First-principles data

[GGA-PBEsol] Pb2Cd4SSe5 in P3m1: ΔEf = -0.47 eV/atom
[r²SCAN] tetragonal LaAgIn5 in P4/mmm, No. 123: ΔEf = -0.36 eV/atom
[r²SCAN] tetragonal Cu2FeInSe4 in P-4m2, No. 115: ΔEf = -0.45 eV/atom
[PBEsol+DMFT] tetragonal Ta2W2Mo in I4mm, No. 107: calculated band gap = 0.00 eV
[r2SCAN+rVV10] orthorhombic SeF4 (selenium(IV) fluoride) in P212121, No. 19: bulk modulus B0 = 13 GPa
[PET-OMat-S (machine-learned potential)] Zr3Mn2Cu in Cmmm: ΔEf = -0.10 eV/atom
[optB88-vdW] Ag4Ge in P4/nbm (remark: doubtful): electronic DOS in a window of about ±0.2 eV centered on the Fermi energy = 0.340 states/eV per atom
[PET-OMAD-S (machine-learned potential)] monoclinic MgPt2Si2 in C2/m, No. 12: lowest zone-centre optic mode frequency (negative when imaginary) = 96.74 cm-1
[r2SCAN+rVV10] Be2AlSbTe2 in P63mc: calculated band gap = 1.33 eV
[r²SCAN] Li6Y(BO3)3 in P21/c: density of states effective mass for electrons = 0.72 mₑ, Nc at 300 K = 1.5e+19 cm⁻³, energy separation to the next conduction band = 0.11 eV, hole effective mass = 2.3 mₑ, mh* (DOS) = 2.5 mₑ, Nv at 300 K = 1e+20 cm⁻³
[r2SCAN+rVV10 with HSE06 band edges] KLaTe2 in R-3m, K on La's site (remark: further charges may be stable): transition level ε(-1/-2) measured from the VBM = 0.69 eV, transition level ε(-1/-2) measured down from the CBM = 1.52 eV
[r²SCAN] rhombohedral BiRhF6 in R-3, No. 148: εs = 9.4
[r²SCAN] cubic La2AgSn in Fm-3m, No. 225: site-resolved magnetic moment (La) = 0.24 μ_B, site-resolved magnetic moment (Ag) = 0.05 μ_B, site-resolved magnetic moment (Sn) = -0.08 μ_B
[r²SCAN] orthorhombic ScRhZn in Pnma, No. 62: bulk modulus B0 = 126 GPa
[HSE06] PrAlH6 in R-3m, electrons: Seebeck coefficient (1e+18 cm⁻³ doping, 900 K) = -637 μV K⁻¹, Seebeck coefficient (1e+19 cm⁻³ doping, 900 K) = -441 μV K⁻¹, Seebeck coefficient (1e+20 cm⁻³ doping, 900 K) = -261 μV K⁻¹, Seebeck coefficient (1e+21 cm⁻³ doping, 900 K) = -117 μV K⁻¹
[HSE06] rhombohedral Na3LaCl6 in R3, No. 146: ΔEf = -2.20 eV/atom
[r²SCAN] tetragonal Sr2MgAl in P4/mmm, No. 123: Re εr at 633 nm wavelength = -7.4, imaginary part of the dielectric function at 633 nm = 13
[SOGGA11] Cu4RuAl5 in P4/mmm: electronic DOS in a window of about ±0.2 eV centered on the Fermi energy = 0.227 states/eV per atom
[r2SCAN+rVV10] NaScO2 (10-14) deposited on MgCl2 (0001), fit 2: work of separation per unit area = 0.265 J m-2, d_min (film–substrate) = 2.95 Å, interfacial dipole = 0.0991 eV
[r²SCAN] Si (110)–ZrCu5 interface: interface energy = 0.46 J m-2
[SCAN+rVV10] monoclinic Rb2GeSeTe in P21/m, No. 11: calculated smallest direct gap = 1.196 eV
[r²SCAN] PtSi on Si(001), with segregated Pd: interface energy = 0.59 J m-2
[mBEEF] hexagonal SrPt2Hg3 in P6/mmm, No. 191: cell volume per atom = 22.4 A^3/atom
[HSE06+BSE] tetragonal CsRb2VO4 in I-42m, No. 121, pressure: 2.5 GPa: binding energy Eb of the lowest-energy direct exciton = 2.911 eV, lowest bright exciton energy = 3.056 eV